Simulation summary

When monoclinic In<sub>4</sub>BAs<sub>2</sub>PSb<sub>2</sub> in Cm (-2.4% (001) biaxial strain) is calculated with vdW-DF2, the energy relative to the unstrained cell is 8.718 meV/atom and the mean in-plane stress, positive in tension is -1.946 GPa. When holes in rhombohedral CsCa(NO<sub>2</sub>)<sub>3</sub> in R3 is calculated with r²SCAN + spin-orbit coupling (remark: The holes are so heavy that they may hop rather than move in bands, which the calculation assumes), the Seebeck coefficient at 900 K (doping 1e+18 per cm³) is 862 μV/K, the Seebeck coefficient at 900 K (doping 1e+19 per cm³) is 664 μV/K, the Seebeck coefficient at 900 K (doping 1e+20 per cm³) is 465 μV/K and the Seebeck coefficient at 900 K (doping 1e+21 per cm³) is 266 μV/K. When tetragonal Rh<sub>3</sub>CuGa<sub>4</sub> in I4/mmm is calculated with MACE-MPA-0 (machine-learned potential) (remark: doubtful: it relaxed to a cell whose proportions differ from the given one's by over 8%), the elastic constant C44 is 52.22 GPa, the Poisson's ratio (Hill average) is 0.401, the longitudinal speed of sound in a polycrystal is 4.555 km/s, the transverse speed of sound in a polycrystal is 1.854 km/s and the elastic Debye temperature is 259.7 K. We ran hybrid DFT (HSE06) on monoclinic AgRhPuO<sub>6</sub> in C2/c and found that its calculated least direct gap is 0.80 eV. When monoclinic Rb<sub>3</sub>TlAc<sub>2</sub>O<sub>6</sub> in C2/m is calculated with DFT (r2SCAN), the energy above hull is 48 meV/atom, the cohesive energy is 4.53 eV/atom, the density is 7.05 g/cm³ and the formation energy with spin-orbit coupling is -2.149 eV/atom. We ran DFT (r2SCAN) on orthorhombic Ti<sub>2</sub>Ni<sub>5</sub>Ir in Pbam and found that its site moments (Ti) is -0.05 μB and its site moments (Ir) is 0.06 μB. We ran r²SCAN shifted to the HSE06 gap on monoclinic LaH(CN<sub>2</sub>) in P2<sub>1</sub>/m and found that its onset of direct absorption at 1 per μm is 4.35 eV, its calculated onset above band gap is 0.22 eV, its onset of direct absorption at 10 per μm is 4.56 eV, its direct absorption at 589 nm is 0.00 per μm and its efficiency of an ideal solar cell 0.5 μm thick by direct absorption is 0.0 %. When La4PtTe3 in Cmmm is calculated with r²SCAN+rVV10, the electrons per atom (filled shells, Te 5s) is 1.6, the band centre from the Fermi level (filled shells, Te 5s) is -11.87 eV, the electrons per atom (filled shells, Te 5p) is 4.4 and the band centre from the Fermi level (filled shells, Te 5p) is -3.60 eV. When MAX-phase Zr<sub>2</sub>InN is calculated with DFT (r2SCAN), the mean linear thermal expansion (100 K) is 4.8 ppm/K, the mean linear thermal expansion (200 K) is 7.2 ppm/K, the mean linear thermal expansion (300 K) is 8.2 ppm/K, the mean linear thermal expansion (400 K) is 8.7 ppm/K, the mean linear thermal expansion (500 K) is 8.9 ppm/K and the mean linear thermal expansion (700 K) is 9.2 ppm/K. Experiment gives Cu2O (Pn-3m) a band gap of 2.17 eV (cuprite). When cuprite Cu<sub>2</sub>O is calculated with an optimally tuned hybrid with spin-orbit coupling, the calculated band gap is 2.12 eV. We ran r²SCAN+rVV10 on a-Hf-Zr-O (cation ratio Hf:Zr = 88:12) (remark: a learned potential made the glass; this method failed its lab check; its conductivities tend to be low) and found that its Allen-Feldman thermal conductivity (100 K) is 0.427 W/(m K), its Allen-Feldman thermal conductivity (150 K) is 0.596 W/(m K), its Allen-Feldman thermal conductivity (200 K) is 0.724 W/(m K), its Allen-Feldman thermal conductivity (250 K) is 0.818 W/(m K), its Allen-Feldman thermal conductivity (400 K) is 0.970 W/(m K) and its Allen-Feldman thermal conductivity (500 K) is 1.02 W/(m K). We ran DFT (r2SCAN) on tetragonal ErTiGe in P4/nmm (remark: 4f moments left out) and found that its log moment slope with log volume is 0.36 and its hydrostatic bulk modulus is 96.7 GPa. We ran r²SCAN+U on monoclinic Ca<sub>3</sub>Ti<sub>5</sub>O<sub>12</sub> in C2/c and found that its electron density of states mass is 7.0 m_e, its effective density of conduction states at 300 K is 4.7e+20 per cm³, its distance to the next conduction band of its spin is 0.00 eV, its hole density of states mass is 20 m_e, its effective density of valence states at 300 K is 2.2e+21 per cm³ and its distance to the next valence band of its spin is 0.00 eV. We ran DFT (r2SCAN) on orthorhombic MoCo<sub>2</sub>Rh in Ama2 and found that its nearest neighbours (Mo–Co) is 2.54 Å, its nearest neighbours (Mo–Rh) is 2.55 Å and its nearest neighbours (Co–Rh) is 2.56 Å. We ran DFT (PBEsol) on calcite-type MnCO3 (-1% uniaxial strain along [0001]) and found that its mean electron mass is 1.39 electron masses. We ran TASK on rhombohedral Ba<sub>2</sub>TlNbO<sub>6</sub> in R-3 and found that its mean electron mass is 0.33 electron masses.